r2SCAN run on KCu4S3 (space group P4/mmm) finished: constant-volume heat capacity at 50 K = 80.0 J/(mol K), constant-volume heat capacity at 100 K = 136.0 J/(mol K), constant-volume heat capacity at 200 K = 176.8 J/(mol K), constant-volume heat capacity at 298 K = 188.8 J/(mol K), constant-volume heat capacity at 600 K = 196.8 J/(mol K), constant-volume heat capacity at 1000 K = 198.4 J/(mol K)
r2SCAN run on KTb2CuS4 (space group Cmcm) finished: constant-volume heat capacity at 50 K = 59.2 J/(mol K), constant-volume heat capacity at 100 K = 122.4 J/(mol K), constant-volume heat capacity at 200 K = 172.0 J/(mol K), constant-volume heat capacity at 298 K = 186.4 J/(mol K), constant-volume heat capacity at 600 K = 196.0 J/(mol K), constant-volume heat capacity at 1000 K = 198.4 J/(mol K)
r2SCAN+rVV10 run on monoclinic PtTe2S6 (space group C2/m) finished: constant-volume heat capacity at 50 K = 53.1 J/(mol K), constant-volume heat capacity at 100 K = 118.8 J/(mol K), constant-volume heat capacity at 200 K = 183.6 J/(mol K), constant-volume heat capacity at 298 K = 204.3 J/(mol K), constant-volume heat capacity at 600 K = 218.7 J/(mol K), constant-volume heat capacity at 1000 K = 222.3 J/(mol K)
r2SCAN run on orthorhombic Sc3S (space group Cmcm) finished: constant-volume heat capacity at 50 K = 16.4 J/(mol K), constant-volume heat capacity at 100 K = 53.2 J/(mol K), constant-volume heat capacity at 200 K = 83.6 J/(mol K), constant-volume heat capacity at 298 K = 92.0 J/(mol K), constant-volume heat capacity at 600 K = 97.6 J/(mol K), constant-volume heat capacity at 1000 K = 99.2 J/(mol K)
r2SCAN+rVV10 run on RbPbPS4 (space group P212121) finished: constant-volume heat capacity at 50 K = 65.1 J/(mol K), constant-volume heat capacity at 100 K = 105.0 J/(mol K), constant-volume heat capacity at 200 K = 140.7 J/(mol K), constant-volume heat capacity at 298 K = 155.4 J/(mol K), constant-volume heat capacity at 600 K = 169.4 J/(mol K), constant-volume heat capacity at 1000 K = 172.2 J/(mol K)
r2SCAN+rVV10 run on tetragonal RaFe2Se4 (space group I4/m) finished: constant-volume heat capacity at 50 K = 74.2 J/(mol K), constant-volume heat capacity at 100 K = 120.4 J/(mol K), constant-volume heat capacity at 200 K = 155.4 J/(mol K), constant-volume heat capacity at 298 K = 165.2 J/(mol K), constant-volume heat capacity at 600 K = 172.2 J/(mol K), constant-volume heat capacity at 1000 K = 173.6 J/(mol K)
r2SCAN run on orthorhombic Ca3Ta2O8 (space group Cmce) finished: constant-volume heat capacity at 50 K = 46 J/(mol K), constant-volume heat capacity at 100 K = 116 J/(mol K), constant-volume heat capacity at 200 K = 205 J/(mol K), constant-volume heat capacity at 298 K = 251 J/(mol K), constant-volume heat capacity at 600 K = 300 J/(mol K), constant-volume heat capacity at 1000 K = 315 J/(mol K)
r2SCAN+U run on orthorhombic GaVO3 (space group Cmcm) finished: constant-volume heat capacity at 50 K = 7.5 J/(mol K), constant-volume heat capacity at 100 K = 29.0 J/(mol K), constant-volume heat capacity at 200 K = 68.0 J/(mol K), constant-volume heat capacity at 298 K = 90.5 J/(mol K), constant-volume heat capacity at 600 K = 114.0 J/(mol K), constant-volume heat capacity at 1000 K = 120.5 J/(mol K)
r2SCAN run on β-SrCN2 (space group R-3m) finished: constant-volume heat capacity at 50 K = 15.6 J/(mol K), constant-volume heat capacity at 100 K = 38.0 J/(mol K), constant-volume heat capacity at 200 K = 59.6 J/(mol K), constant-volume heat capacity at 298 K = 69.6 J/(mol K), constant-volume heat capacity at 600 K = 84.0 J/(mol K), constant-volume heat capacity at 1000 K = 92.0 J/(mol K)
r2SCAN run on tetragonal Sr2MgIrO6 (space group I4/m) finished: constant-volume heat capacity at 50 K = 38 J/(mol K), constant-volume heat capacity at 100 K = 92 J/(mol K), constant-volume heat capacity at 200 K = 162 J/(mol K), constant-volume heat capacity at 298 K = 197 J/(mol K), constant-volume heat capacity at 600 K = 233 J/(mol K), constant-volume heat capacity at 1000 K = 243 J/(mol K)
r2SCAN+rVV10 run on triclinic AuSO4 (space group P-1) finished: constant-volume heat capacity at 50 K = 27.6 J/(mol K), constant-volume heat capacity at 100 K = 49.2 J/(mol K), constant-volume heat capacity at 200 K = 78.6 J/(mol K), constant-volume heat capacity at 298 K = 99.0 J/(mol K), constant-volume heat capacity at 600 K = 129.6 J/(mol K), constant-volume heat capacity at 1000 K = 141.0 J/(mol K)
r2SCAN run on orthorhombic KLaSi(CN2)4 (space group P21212) finished: constant-volume heat capacity at 50 K = 60 J/(mol K), constant-volume heat capacity at 100 K = 126 J/(mol K), constant-volume heat capacity at 200 K = 196 J/(mol K), constant-volume heat capacity at 298 K = 240 J/(mol K), constant-volume heat capacity at 600 K = 304 J/(mol K), constant-volume heat capacity at 1000 K = 339 J/(mol K)
r2SCAN run on monoclinic Sr2TiO4 (space group P21/c) finished: constant-volume heat capacity at 50 K = 30.1 J/(mol K), constant-volume heat capacity at 100 K = 74.2 J/(mol K), constant-volume heat capacity at 200 K = 119.0 J/(mol K), constant-volume heat capacity at 298 K = 140.7 J/(mol K), constant-volume heat capacity at 600 K = 163.8 J/(mol K), constant-volume heat capacity at 1000 K = 170.1 J/(mol K) [measured: Sr2TiO4 (I4/mmm): heat capacity = 34.34 cal/(mol K) (298 K)]
r2SCAN+U run on CaNi2O4 (space group P2/c) finished: constant-volume heat capacity at 50 K = 11.2 J/(mol K), constant-volume heat capacity at 100 K = 42.7 J/(mol K), constant-volume heat capacity at 200 K = 100.1 J/(mol K), constant-volume heat capacity at 298 K = 131.6 J/(mol K), constant-volume heat capacity at 600 K = 161.7 J/(mol K), constant-volume heat capacity at 1000 K = 170.1 J/(mol K)
r2SCAN run on GdSF (space group P4/nmm) finished: constant-volume heat capacity at 50 K = 14.4 J/(mol K), constant-volume heat capacity at 100 K = 37.8 J/(mol K), constant-volume heat capacity at 200 K = 60.6 J/(mol K), constant-volume heat capacity at 298 K = 67.8 J/(mol K), constant-volume heat capacity at 600 K = 72.9 J/(mol K), constant-volume heat capacity at 1000 K = 74.1 J/(mol K)
r2SCAN+U run on AlCrF6 (space group R-3) finished: constant-volume heat capacity at 50 K = 14.4 J/(mol K), constant-volume heat capacity at 100 K = 56.0 J/(mol K), constant-volume heat capacity at 200 K = 119.2 J/(mol K), constant-volume heat capacity at 298 K = 152.8 J/(mol K), constant-volume heat capacity at 600 K = 185.6 J/(mol K), constant-volume heat capacity at 1000 K = 194.4 J/(mol K)
r2SCAN+rVV10 run on TeO2 (space group C2/c) finished: constant-volume heat capacity at 50 K = 13.5 J/(mol K), constant-volume heat capacity at 100 K = 27.0 J/(mol K), constant-volume heat capacity at 200 K = 45.9 J/(mol K), constant-volume heat capacity at 298 K = 57.0 J/(mol K), constant-volume heat capacity at 600 K = 69.3 J/(mol K), constant-volume heat capacity at 1000 K = 72.6 J/(mol K) [measured: TeO2 (P41212): heat capacity = 63.9 J/(mol K) (298 K)]
r2SCAN+U run on La2MgVO6 (space group P21/c) finished: constant-volume heat capacity at 50 K = 31 J/(mol K), constant-volume heat capacity at 100 K = 82 J/(mol K), constant-volume heat capacity at 200 K = 159 J/(mol K), constant-volume heat capacity at 298 K = 197 J/(mol K), constant-volume heat capacity at 600 K = 234 J/(mol K), constant-volume heat capacity at 1000 K = 244 J/(mol K)
r2SCAN run on monoclinic Gd2OS2 (space group P21/c) finished: constant-volume heat capacity at 50 K = 29.0 J/(mol K), constant-volume heat capacity at 100 K = 65.0 J/(mol K), constant-volume heat capacity at 200 K = 99.5 J/(mol K), constant-volume heat capacity at 298 K = 111.5 J/(mol K), constant-volume heat capacity at 600 K = 121.0 J/(mol K), constant-volume heat capacity at 1000 K = 123.5 J/(mol K)
r2SCAN+U run on rhombohedral CoSnF6 (space group R-3) finished: constant-volume heat capacity at 50 K = 33.6 J/(mol K), constant-volume heat capacity at 100 K = 84.0 J/(mol K), constant-volume heat capacity at 200 K = 140.8 J/(mol K), constant-volume heat capacity at 298 K = 166.4 J/(mol K), constant-volume heat capacity at 600 K = 189.6 J/(mol K), constant-volume heat capacity at 1000 K = 196.0 J/(mol K)
r2SCAN+rVV10 run on monoclinic LaAlTe2 (space group Pm) finished: constant-volume heat capacity at 50 K = 42.4 J/(mol K), constant-volume heat capacity at 100 K = 74.0 J/(mol K), constant-volume heat capacity at 200 K = 91.6 J/(mol K), constant-volume heat capacity at 298 K = 95.6 J/(mol K), constant-volume heat capacity at 600 K = 98.8 J/(mol K), constant-volume heat capacity at 1000 K = 99.6 J/(mol K)
r2SCAN run on monoclinic TbS2 (space group P21/c) finished: constant-volume heat capacity at 50 K = 18.3 J/(mol K), constant-volume heat capacity at 100 K = 41.4 J/(mol K), constant-volume heat capacity at 200 K = 62.1 J/(mol K), constant-volume heat capacity at 298 K = 68.4 J/(mol K), constant-volume heat capacity at 600 K = 73.2 J/(mol K), constant-volume heat capacity at 1000 K = 74.1 J/(mol K)
r2SCAN run on CrB-type YSi (space group Cmcm) finished: constant-volume heat capacity at 50 K = 8.8 J/(mol K), constant-volume heat capacity at 100 K = 25.8 J/(mol K), constant-volume heat capacity at 200 K = 41.0 J/(mol K), constant-volume heat capacity at 298 K = 45.4 J/(mol K), constant-volume heat capacity at 600 K = 48.8 J/(mol K), constant-volume heat capacity at 1000 K = 49.4 J/(mol K)
r2SCAN+U run on triclinic BaCo4InO7 (space group P1) finished: constant-volume heat capacity at 50 K = 62 J/(mol K), constant-volume heat capacity at 100 K = 133 J/(mol K), constant-volume heat capacity at 200 K = 218 J/(mol K), constant-volume heat capacity at 298 K = 263 J/(mol K), constant-volume heat capacity at 600 K = 306 J/(mol K), constant-volume heat capacity at 1000 K = 317 J/(mol K)